{"formula": "NaTlPaCl6", "sg": "P-31c", "xc": "r2SCAN+rVV10", "energy above hull [meV/atom]": 18, "cohesive energy [eV/atom]": 4.04, "density [g/cm³]": 3.91, "formation energy with spin-orbit coupling [eV/atom]": -1.998}
{"formula": "Ca2AgTeO6", "sg": "P1", "xc": "DFT-r2SCAN", "energy above hull [meV/atom]": 69, "cohesive energy [eV/atom]": 4.50, "density [g/cm³]": 5.16, "formation energy with spin-orbit coupling [eV/atom]": -1.859}